Within r²SCAN+D4, LaTeI (P2_1/c) is found to have a volume of the unit cell of 475.9 Å³, a number of atoms in the cell of 12 and a volume per atom of 39.66 Å³.
germanium dioxide (I4_1/amd) was studied in DFT-r2SCAN, where its volume of the unit cell equals 124.1 Å³, its number of atoms in the cell equals 12 and its volume per atom equals 10.34 Å³.
CsZnVF6 (Imma) was studied in PBE+U, where its cell volume V (Z = 4) equals 603.0 Å³.
Within DFT-PBEsol, SrLi2SiTe4 (I-42m) is found to have a unit-cell volume of 463.5 Å³ and a number of formula units Z of 2.
CaRuP (P4/nmm) was studied in PET-OMAD-S (machine-learned potential), where its cell volume (6 atoms) equals 108.5 Å³ and its volume per atom equals 18.09 Å³.
Within r²SCANh, P2-NaCoO2 (P63/mmc) is found to have a unit cell volume (Z = 2) of 73.92 Å³ and a volume per atom of 9.240 Å³.
PdB (Pnma) was studied in DFT-PBEsol, where its unit cell volume equals 81.44 Å³ and its number of atoms in the cell equals 8.
Ba2Au4InSi3 (P-4m2) was studied in DFT-PBEsol, where its unit-cell volume equals 217.5 Å³, its number of atoms in the cell equals 10 and its volume per atom equals 21.75 Å³.
Hf3SSe4Te (P3m1) was studied in PBE+D3(BJ), where its conventional cell volume (9 atoms) equals 220.4 Å³.
Within DFT-HSE06, LiSr2AgO4 (P4/mmm) is found to have a unit cell volume of 110.5 Å³ and a number of atoms in the cell of 8.
Within DFT-PBEsol, HfSiC2 (R3m) is found to have a conventional cell volume (hexagonal axes) of 155.7 Å³, a number of formula units Z of 3 and a volume per atom of 12.97 Å³.
CsCl-type cesium bromide (Pm-3m) was studied in vdW-DF3-opt2, where its cell volume V (Z = 1) equals 76.66 Å³.
Cu3AgHf2P4 (Cm) was studied in DFT-PBEsol, where its conventional cell volume equals 311.3 Å³, its number of formula units Z equals 2 and its volume per atom equals 15.57 Å³.
Within DFT-r2SCAN, Sr4Mg3F14 (P-62m) is found to have a volume of the conventional unit cell (Z = 1) of 276.6 Å³ and a volume per atom of 13.17 Å³.
FeCo3Te8 (R-3) was studied in DFT-PBE, where its unit cell volume (hexagonal axes) equals 748.9 Å³ and its number of atoms in the cell equals 36.
TlHgAu(CN)3 (C2/m) was studied in r²SCAN+rVV10, where its unit cell volume equals 679.7 Å³ and its number of atoms in the cell equals 36.